With MS2, we obtain for Ti2NSb (space group P63/mmc) a unit-cell volume of 114.6 Å³, a number of atoms in the cell of 8 and a volume per atom of 14.33 Å³.

Calculations on In2GaAlN4 (space group Cm) with PET-OMat-S (machine-learned potential) yield a cell volume of 215.7 Å³ and a number of formula units Z of 2.